Calculated properties

monoclinic Li5Ag3Sn4O12 in No. 12 by r2SCAN+rVV10 -> unit-cell volume 554.4 Å³, number of atoms in the cell 48
ScInS2 in R-3m by r²SCAN -> unit-cell volume (hexagonal axes, 12 atoms) 271.9 Å³, volume per atom 22.66 Å³
orthorhombic InAl3O6 in No. 33 by r²SCAN -> unit cell volume 404.0 Å³, number of atoms in the cell 40
rhombohedral Mg3Ni3MnO8 in No. 166 by r2SCAN+U -> unit-cell volume (hexagonal axes) 437.0 Å³, number of formula units Z 3